DFT results

## TaMoCo3Al3 (Pmm2, #25)
rVV10 results
conventional cell volume (Z = 1): 110.7 Å³
volume per atom: 13.84 Å³

## Ta4V4GaGe3 (P2/m, #10)
PET-OMat-S (machine-learned potential) results
unit-cell volume (Z = 1): 184.1 Å³

## Ni5Pt3 (Cmmm)
DFT-r2SCAN results
cell volume V: 200.6 Å³
number of formula units Z: 2
volume per atom: 12.54 Å³

## Co5Al6 (P-3m1, #164)
DFT-r2SCAN results
volume of the conventional unit cell (Z = 1): 135.0 Å³
volume per atom: 12.27 Å³